Computed values

compound  symmetry  system  method  relative energy E_rel (reference: Fm-3m ordering) [meV per atom]
Sr2AlTaO6  P4/mmm  ordering with P4/mmm symmetry, 67% of pairs unlike  PET-OMat-S (machine-learned potential)  46.40